HSE06, with r2SCAN's spin-orbit correction run on zinc-blende YN, wavelength: 266, thickness: 1000, diameter: 30, bias: 2, gap: HSE06, bands: semilocal finished: calculated band gap in the photodiode = 3.04 eV
HSE06, without spin-orbit coupling run on HoHCl2 [P63/mmc] (remark: 4f levels left out) finished: calculated band gap in the photodiode = 5.40 eV
G₀W₀@r2SCAN, with r2SCAN's spin-orbit correction run on CdGaAsS [R3m], wavelength: 530, thickness: 600, diameter: 10, bias: 0.5, gap: G0W0, bands: semilocal finished: calculated band gap in the photodiode = 1.56 eV
HSE06, with r2SCAN's spin-orbit correction run on monoclinic MgZnGe2As4 [C2] finished: calculated band gap in the photodiode = 1.25 eV